With PBEsol+DMFT, we obtain for PdPt2CoNi (space group P4mm) a coefficient of the T-linear term in the electronic heat capacity of 56.80 mJ/(mol K²).
With PBEsol+DMFT, we obtain for MnRu5 (space group Amm2) a coefficient of the T-linear term in the electronic heat capacity of 16.320 mJ/(mol K²).
With PBEsol+DMFT, we obtain for NiSi2P3 (space group Imm2) (+1.5% uniaxial strain along [001]) a coefficient of the T-linear term in the electronic heat capacity of 3.654 mJ/(mol K²).
With PBEsol+DMFT, we obtain for Ti4SiO (space group P2/m) a coefficient of the T-linear term in the electronic heat capacity of 18.342 mJ/(mol K²).
Calculations on LaMn2AlGaB (space group P4mm) with PBEsol+DMFT yield a coefficient of the T-linear term in the electronic heat capacity of 41.616 mJ/(mol K²).
With PBEsol+DMFT, we obtain for Pd9Ni2Au (space group P4/mmm) (under 12 GPa) a coefficient of the T-linear term in the electronic heat capacity of 53.35 mJ/(mol K²).
With PBEsol+DMFT, we obtain for MgNiIn (space group I4mm) a coefficient of the T-linear term in the electronic heat capacity of 3.153 mJ/(mol K²).
With PBEsol+DMFT, we obtain for WTiS4 (space group Cm) a coefficient of the T-linear term in the electronic heat capacity of 7.224 mJ/(mol K²).
With PBEsol+DMFT, we obtain for Ni4Cu (space group I4/m) a coefficient of the T-linear term in the electronic heat capacity of 92.85 mJ/(mol K²).
With PBEsol+DMFT, we obtain for CsVS2 (space group C2/c) (-3% uniaxial strain along [010]) a coefficient of the T-linear term in the electronic heat capacity of 29.832 mJ/(mol K²).
Calculations on HfZrV2C2N2 (space group C2/m) with PBEsol+DMFT yield a coefficient of the T-linear term in the electronic heat capacity of 25.520 mJ/(mol K²).
Calculations on Co3N (space group P6322) with PBEsol+DMFT yield a coefficient of the T-linear term in the electronic heat capacity of 41.40 mJ/(mol K²).
With PBEsol+DMFT, we obtain for MoPd3 (space group P63/mmc) a coefficient of the T-linear term in the electronic heat capacity of 11.452 mJ/(mol K²).
Calculations on Sr2RhZn (space group Amm2) with PBEsol+DMFT yield a coefficient of the T-linear term in the electronic heat capacity of 5.024 mJ/(mol K²).
With PBEsol+DMFT, we obtain for MoRh8 (space group I4/mmm) a coefficient of the T-linear term in the electronic heat capacity of 27.630 mJ/(mol K²).
Calculations on a (110) slab of TiW2Mn (space group F-43m) (8.6 Å thick film) with PBEsol+DMFT yield a coefficient of the T-linear term in the electronic heat capacity of 23.336 mJ/(mol K²).
With PBEsol+DMFT, we obtain for ZnPtNi2N (space group P4/mmm) a coefficient of the T-linear term in the electronic heat capacity of 10.625 mJ/(mol K²).
Calculations on Os2Rh5Cu (space group I4/mmm) with PBEsol+DMFT yield a coefficient of the T-linear term in the electronic heat capacity of 25.408 mJ/(mol K²).
With PBEsol+DMFT, we obtain for Mn3B4 (space group Immm) ((100)-plane biaxial strain: -1.6%) a coefficient of the T-linear term in the electronic heat capacity of 63.560 mJ/(mol K²).
With PBEsol+DMFT, we obtain for Hf2MnOs3 (space group R-3m) a coefficient of the T-linear term in the electronic heat capacity of 34.176 mJ/(mol K²).
With PBEsol+DMFT, we obtain for Ti5MoN6 (space group P-62m) (at the lattice parameters of W5MoN6) a coefficient of the T-linear term in the electronic heat capacity of 38.80 mJ/(mol K²).
Calculations on Zr2NbSi2 (space group P4/mbm) with PBEsol+DMFT yield a coefficient of the T-linear term in the electronic heat capacity of 4.530 mJ/(mol K²).
Calculations on ScNbSi (space group P4/nmm) with PBEsol+DMFT yield a coefficient of the T-linear term in the electronic heat capacity of 9.996 mJ/(mol K²).
With PBEsol+DMFT, we obtain for La2NiAl4Si2 (space group I4/mmm) a coefficient of the T-linear term in the electronic heat capacity of 8.802 mJ/(mol K²).
With PBEsol+DMFT, we obtain for a (11-20) slab of Co2AgAl4 (space group R-3m) (5.6 Å thick film) a coefficient of the T-linear term in the electronic heat capacity of 33.565 mJ/(mol K²).
With PBEsol+DMFT, we obtain for CoAl4 (space group I4/mmm) (+2.25% shear strain between [110] and [001]) a coefficient of the T-linear term in the electronic heat capacity of 5.865 mJ/(mol K²).
Calculations on dititanium nitride (Ti2N) (space group R-3m) (under 8 GPa) with PBEsol+DMFT yield a coefficient of the T-linear term in the electronic heat capacity of 8.022 mJ/(mol K²).
With PBEsol+DMFT, we obtain for TiRu4In (space group F-43m) a coefficient of the T-linear term in the electronic heat capacity of 16.200 mJ/(mol K²).
With PBEsol+DMFT, we obtain for TaTiCN (space group Pmn21) a coefficient of the T-linear term in the electronic heat capacity of 2.488 mJ/(mol K²).
Calculations on V2Ta3Mo2C7 (space group R3m) with PBEsol+DMFT yield a coefficient of the T-linear term in the electronic heat capacity of 20.80 mJ/(mol K²).
With PBEsol+DMFT, we obtain for CaLa2YRu (space group P4/mmm) a coefficient of the T-linear term in the electronic heat capacity of 12.005 mJ/(mol K²).
Calculations on a (10-10) slab of Ag2V3S6Se (space group P-62m) (4.7 Å thick film) with PBEsol+DMFT yield a coefficient of the T-linear term in the electronic heat capacity of 33.58 mJ/(mol K²).